Simulation summary

crystal & symmetry & functional & remark & result \\
\hline
LaCo2Sn2B & P4/mmm & PET-OMat-S (machine-learned potential) & - & volume of the conventional unit cell 105.9 Å³; number of formula units Z 1 \\
Tl$_{4}$Nb$_{4}$O$_{13}$ & Pmma, #51 & DFT-r2SCAN & - & volume of the conventional unit cell 599.3 Å³; number of formula units Z 2 \\
GaAlNSb & Pmm2, #25 & SevenNet-0 (machine-learned potential) & doubtful: it relaxed to a cell whose proportions differ from the given one's by over 8% & volume of the conventional unit cell 75.42 Å³; number of formula units Z 1; volume per atom 18.85 Å³ \\
Zn$_{3}$PtSn$_{8}$ & Pm$\bar{3}$m, #221 & r²SCAN+SOC & - & volume of the conventional unit cell (Z = 1) 291.3 Å³; volume per atom 24.27 Å³ \\
LiHF$_{2}$ & R$\bar{3}$m, #166 & DFT (LDA) & - & volume of the conventional unit cell (hexagonal axes) 94.68 Å³; number of atoms in the cell 12; volume per atom 7.890 Å³ \\
In$_{2}$NAs & P$\bar{4}$m2, #115 & DFT-PBE & - & volume of the conventional unit cell (4 atoms) 88.40 Å³ \\
V$_{5}$Ni & P2/m, #10 & MEAM (force field) & - & volume of the conventional unit cell (Z = 1) 79.14 Å³ \\
MgPb & Pmma, #51 & DFT-PBEsol & - & volume of the conventional unit cell (Z = 2) 100.9 Å³ \\
Zr$_{4}$C$_{2}$O & C2/m, #12 & DFT-r2SCAN & - & volume of the conventional unit cell (14 atoms) 203.6 Å³ \\
SnGe$_{4}$S$_{4}$Se & R3m, #160 & DFT (LDA) & - & volume of the conventional unit cell (hexagonal axes) 604.9 Å³; number of formula units Z 3 \\
SrAlSbTe4 & Imma & DFT-r2SCAN & - & volume of the conventional unit cell 996.8 Å³; number of formula units Z 4 \\
TaSiC$_{2}$ & P3m1, #156 & DFT-r2SCAN & - & volume of the conventional unit cell (Z = 2) 97.65 Å³ \\
Fe$_{9}$Rh$_{3}$Ir$_{4}$ & Pm$\bar{3}$m, #221 & DFT-r2SCAN & - & volume of the conventional unit cell (Z = 1) 213.3 Å³ \\
In2Ga2P3As & R3m & PET-OMAD-S (machine-learned potential) & - & volume of the conventional unit cell (hexagonal axes, 24 atoms) 561.7 Å³ \\
Mn$_{7}$Fe$_{2}$Sb$_{8}$ & Cm, #8 & DFT-r2SCAN & - & volume of the conventional unit cell 695.3 Å³; number of atoms in the cell 34 \\
Co2Ti9N2I5 & P-4m2 & DFT-r2SCAN & - & volume of the conventional unit cell 875.9 Å³; number of formula units Z 2 \\
TiNbO$_{4}$ & Cm, #8 & DFT (LDA) & - & volume of the conventional unit cell 292.8 Å³; number of formula units Z 4; volume per atom 12.20 Å³ \\
Rb$_{2}$Li$_{4}$Te$_{3}$ & I4/mmm, #139 & DFT-r2SCAN & - & volume of the conventional unit cell (Z = 2) 527.9 Å³ \\
ordered Mg$_{1.5}$Zn$_{0.5}$CuSi & P3m1, #156 & DFT-r2SCAN & - & volume of the conventional unit cell (8 atoms) 129.4 Å³ \\
Sc3Al2N5 & I-4m2 & PET-MAD-S 1.6 (machine-learned potential) & - & volume of the conventional unit cell (20 atoms) 254.3 Å³ \\
Lu$_{4}$B$_{2}$O$_{9}$ & P2$_{1}$/c, #14 & DFT-HSE06 & - & volume of the conventional unit cell (Z = 4) 682.2 Å³; volume per atom 11.37 Å³ \\
KCu$_{2}$Cl$_{4}$F & P2$_{1}$/c, #14 & DFT-r2SCAN & - & volume of the conventional unit cell 768.0 Å³; number of formula units Z 4 \\
Ru3Ni3GeSi5 & P4mm & optB86b-vdW & - & volume of the conventional unit cell (Z = 1) 152.4 Å³ \\
Pd$_{2}$CoNi$_{3}$Sn$_{8}$ & P1, #1 & DFT-r2SCAN & - & volume of the conventional unit cell (Z = 1) 261.3 Å³ \\
KBaSb & F$\bar{4}$3m, #216 & DFT-r2SCAN & - & volume of the conventional unit cell (Z = 4) 560.9 Å³; volume per atom 46.74 Å³ \\
AgMnOTe & P4/nmm & DFT-r2SCAN & - & volume of the conventional unit cell 159.1 Å³; number of atoms in the cell 8 \\
hcp Nb & - & PET-MAD-S 1.6 (machine-learned potential) & - & volume of the conventional unit cell 37.31 Å³; number of atoms in the cell 2 \\
Cs2ScAlF4Cl4 & I4/mmm & PET-MAD-S 1.6 (machine-learned potential) & - & volume of the conventional unit cell (24 atoms) 539.7 Å³ \\
Al7PSb6 & I-4m2 & r²SCAN+SOC & - & volume of the conventional unit cell 784.5 Å³; number of atoms in the cell 28 \\
CdSnGeZnO$_{4}$ & Pm, #6 & optB88-vdW & - & volume of the conventional unit cell 119.7 Å³; number of formula units Z 1; volume per atom 14.96 Å³ \\
TiNbN$_{2}$ & I4$_{1}$/amd, #141 & PET-OMAD-S (machine-learned potential) & - & volume of the conventional unit cell (16 atoms) 159.0 Å³; volume per atom 9.940 Å³ \\
Cu$_{2}$InAlO$_{4}$ & P2/m, #10 & SevenNet-l3i5+D3(BJ) (machine-learned potential) & - & volume of the conventional unit cell 94.86 Å³; number of formula units Z 1; volume per atom 11.86 Å³ \\